DFT results

We ran r2SCAN+rVV10 on the copper hafnium telluride Cu4HfTe4 (I-42m) and found that its highest phonon frequency ω_max is 228 1/cm, its highest LO phonon frequency at Γ is 221 1/cm, its ⟨ωph⟩ is 124 1/cm, its Debye temperature from the first moment of the phonon density of states is 238 K, its width of the widest forbidden frequency range between phonon bands is 13 1/cm and its ZPE is 23.1 meV per atom.
We ran r2SCAN+rVV10 on C18H18O2 (P-1) and found that its main component Vzz of the EFG tensor at O is -18.0 ×10²¹ V/m², its EFG asymmetry parameter η at the O site is 0.28, its absolute value of the nuclear quadrupole coupling constant of oxygen is 11.1 MHz and its highest NQR transition frequency for O is 3.29 MHz.
When a film of SrSi on Si (111) is calculated with r2SCAN with HSE06 band edges (remark: this method failed its lab check), the electron barrier height is 0.68 eV and the hole barrier height is 0.44 eV.
When the niobium gallium germanide NbGaGe (Cmcm) is calculated with DFT-r2SCAN, the absolute value of the nuclear quadrupole coupling constant of gallium is 12.2 MHz, the highest NQR transition frequency for Ga is 6.42 MHz, the main component Vzz of the EFG tensor at Ge is 15.8 ×10²¹ V/m², the EFG asymmetry parameter η at the Ge site is 0.25, the absolute value of the nuclear quadrupole coupling constant of germanium is 74.7 MHz and the highest NQR transition frequency for Ge is 12.4 MHz.
We ran DFT-r2SCAN on the calcium palladium antimonide CaPd3Sb2 (C2/m) and found that its E_f is -0.71 eV atom⁻¹.
When rock-salt lanthanum monoxide is calculated with DFT (LDA), the density of states within about 0.2 eV of the Fermi energy is 0.523 states/eV per atom, the Fermi-surface average of vF is 6.772 10⁵ m/s, the unscreened plasma energy averaged over polarisation directions is 6.521 eV and the product of resistivity and electron mean free path, averaged over directions is 8.734 10⁻¹⁶ Ω m².
We ran r2SCAN+U on MnP3O9 (Cc) and found that its slope of Eg versus pressure is -19.0 meV/GPa, its calculated band gap volume deformation potential is 0.96 eV, its calculated derivative of the smallest direct gap with respect to ln V is 1.69 eV, its logarithmic derivative of the magnetic moment with respect to volume is 0.06 and its incompressibility K is 50.8 GPa.
When the intermetallic TiAgIn (11-20) surface (P63/mmc) (film 7.0 angstroms in thickness) is calculated with r2SCAN+D3(BJ), the density of states within about 0.2 eV of the Fermi energy is 0.946 states/eV per atom.